Calculated properties

r2SCAN meta-GGA gives K₂La₂IrO₇ in R3̄c an E_above_hull of 0.0 meV per atom, a cohesive energy of 5.39 eV per atom, a calculated density of 6.03 g/cm³ and a ΔH_f (incl. SOC) of -2.348 eV per atom.
r²SCAN+U gives K₃Fe₂O₄ in Fdd2 an E_above_hull of 36 meV per atom and a calculated density of 3.39 g/cm³.
r2SCAN meta-GGA predicts that Cs₂SiO₂(OH)₂ in P1̄ has an E_above_hull of 47 meV per atom, a cohesive energy of 4.46 eV per atom and a calculated density of 3.92 g/cm³.
r²SCAN+rVV10 gives Cs₃CeY₂Te₆ in C2/m an E_above_hull of 3 meV per atom, a cohesive energy of 4.20 eV per atom, a calculated density of 5.13 g/cm³ and a ΔH_f (incl. SOC) of -1.664 eV per atom.
r²SCAN+rVV10 predicts that C8H20CdI4N2 in P2/c has an E_above_hull of 106 meV per atom, a cohesive energy of 3.81 eV per atom, a calculated density of 2.86 g/cm³ and a ΔH_f (incl. SOC) of -0.234 eV per atom.
r2SCAN meta-GGA predicts that Zn2InRuO6 in C2/c has an E_above_hull of 24 meV per atom, a cohesive energy of 4.34 eV per atom and a calculated density of 6.18 g/cm³.
r²SCAN+U gives RaY₂CoO₅ in Immm an E_above_hull of 0.0 meV per atom, a calculated density of 7.09 g/cm³ and a ΔH_f (incl. SOC) of -3.096 eV per atom.
r2SCAN meta-GGA gives Ba₃SrPu₂O₉ in C2/m an E_above_hull of 34 meV per atom, a cohesive energy of 5.79 eV per atom, a calculated density of 7.29 g/cm³ and a ΔH_f (incl. SOC) of -3.165 eV per atom.
r2SCAN meta-GGA predicts that La₂WO₆ in P2/c has an E_above_hull of 19 meV per atom, a cohesive energy of 6.91 eV per atom, a calculated density of 7.20 g/cm³ and a ΔH_f (incl. SOC) of -3.249 eV per atom. When La2WO6 (phase not stated) is measured, the formation enthalpy is -2807 kJ/mol.
r2SCAN meta-GGA predicts that InCr3Te3 in P63/m has an E_above_hull of 104 meV per atom, a cohesive energy of 3.07 eV per atom, a calculated density of 5.95 g/cm³ and a ΔH_f (incl. SOC) of -0.255 eV per atom.
r2SCAN meta-GGA predicts that PuRuF₆ in P1̄ has an E_above_hull of 103 meV per atom, a cohesive energy of 4.80 eV per atom, a calculated density of 6.88 g/cm³ and a ΔH_f (incl. SOC) of -2.935 eV per atom.
r2SCAN meta-GGA predicts that YBO₃ in Pnma has an E_above_hull of 44 meV per atom, a cohesive energy of 7.10 eV per atom and a calculated density of 4.09 g/cm³.